formula & space group & method & result \\
\hline
C$_4$H$_6$N$_4$O$_7$ & P$\bar{1}$, no. 2 & r²SCAN+rVV10 & E above hull 616 meV per atom; E$_{coh}$ 4.28 eV atom⁻¹; mass per unit volume 1.92 g/cm³ \\
C$_6$H$_8$CdN$_{10}$O$_4$ & C2/c, no. 15 & r²SCAN+rVV10 & E above hull 219 meV per atom; E$_{coh}$ 4.62 eV atom⁻¹; mass per unit volume 2.23 g/cm³ \\
LiAgSb$_2$Se$_4$ & P2/m, no. 10 & r²SCAN & E above hull 27 meV per atom; E$_{coh}$ 2.91 eV atom⁻¹; mass per unit volume 5.92 g/cm³; formation energy per atom including spin-orbit coupling -0.445 eV atom⁻¹ \\
SrLa2WO7 & P21/c & r²SCAN & E above hull 0.0 meV per atom; E$_{coh}$ 6.69 eV atom⁻¹; mass per unit volume 7.01 g/cm³; formation energy per atom including spin-orbit coupling -3.275 eV atom⁻¹ \\
Rb2KCo2F7 & Imm2 & r²SCAN+U & E above hull 0.0 meV per atom; mass per unit volume 4.16 g/cm³ \\
C$_9$H$_8$O$_4$S & P$\bar{1}$, no. 2 & r²SCAN+rVV10 & E above hull 179 meV per atom; E$_{coh}$ 5.06 eV atom⁻¹; mass per unit volume 1.62 g/cm³ \\
BiGaO$_3$ & Cm, no. 8 & r²SCAN & E above hull 28 meV per atom; E$_{coh}$ 4.40 eV atom⁻¹; mass per unit volume 8.33 g/cm³; formation energy per atom including spin-orbit coupling -1.579 eV atom⁻¹ \\
BiSnS$_2$Cl & C2/m, no. 12 & r²SCAN+rVV10 & E above hull 58 meV per atom; E$_{coh}$ 3.34 eV atom⁻¹; mass per unit volume 5.34 g/cm³; formation energy per atom including spin-orbit coupling -0.584 eV atom⁻¹ \\
CsNpF$_5$ & C2/c, no. 15 & r²SCAN+U & E above hull 71 meV per atom; mass per unit volume 4.04 g/cm³ \\
Ca4BiI5 & C2/m & r²SCAN+rVV10 & E above hull 6 meV per atom; E$_{coh}$ 3.53 eV atom⁻¹; mass per unit volume 4.35 g/cm³; formation energy per atom including spin-orbit coupling -1.645 eV atom⁻¹ \\
YCrTiO$_6$ & Cc, no. 9 & r²SCAN+U & E above hull 106 meV per atom; mass per unit volume 4.49 g/cm³ \\
C$_{15}$H$_{16}$N$_4$O$_4$ & C222$_1$, no. 20 & r²SCAN+rVV10 & E above hull 229 meV per atom; E$_{coh}$ 4.93 eV atom⁻¹; mass per unit volume 1.49 g/cm³ \\